formula  symmetry  functional  remark  result
cubic Ir2 Th1  Fd-3m  r²SCAN  -  cell volume (Z = 8) 452.2 Å³; volume per atom 18.84 Å³
rhombohedral O3 Pb1 Zr1  R3m  HSE06  -  cell volume (hexagonal axes, 30 atoms) 439.5 Å³
tetragonal O32 Sr2 Th5 V8  P-4  r²SCAN  -  cell volume (47 atoms) 624.6 Å³
trigonal Br6 Ga2 Hf1  P-31m  r²SCAN+rVV10  -  cell volume (9 atoms) 293.1 Å³
tetragonal B4 N5 Sc1  I-4m2  r²SCAN  -  cell volume (20 atoms) 144.0 Å³
tetragonal In5 La1 Li1  P4/mmm  BEEF-vdW  -  cell volume (7 atoms) 187.1 Å³
cubic Ba1 Pt1  Fm-3m  r²SCAN  -  cell volume (8 atoms) 261.0 Å³; volume per atom 32.63 Å³
rhombohedral Al1 P1 S1 Zn1  R3m  HSEsol  -  cell volume (hexagonal axes, Z = 6) 475.2 Å³; volume per atom 19.80 Å³
tetragonal P1 Ta1  I4_1md  PBEsol  -  cell volume (8 atoms) 123.7 Å³; volume per atom 15.47 Å³
monoclinic Ba2 In3 Sn1  Cm  PET-OMAD-S (machine-learned potential)  doubtful: it relaxed to a cell whose proportions differ from the given one's by over 8%  cell volume (Z = 2) 378.3 Å³
rhombohedral Cl6 Mn1 Mo1  R-3  r²SCAN+U  -  cell volume (hexagonal axes, Z = 3) 558.5 Å³
rhombohedral Cl6 Sr1 Te1  R-3  r²SCAN+rVV10  -  cell volume (hexagonal axes, 24 atoms) 687.4 Å³
monoclinic As2 Ge1 O8 Sr1  C2/m  PBEsol  -  cell volume 315.2 Å³; number of formula units Z 2
rhombohedral Au3 Fr1 Rb2 Sb2  R-3m  r²SCAN+rVV10  -  cell volume (hexagonal axes, 24 atoms) 804.2 Å³; volume per atom 33.51 Å³
rhombohedral Bi3 Cs1 K3 La1 S8  R-3m  r²SCAN  -  cell volume (hexagonal axes, Z = 3) 1391 Å³
hexagonal Al2 Fe2 Hf1 Zr1  P-62m  PBEsol  -  cell volume 274.5 Å³; number of formula units Z 3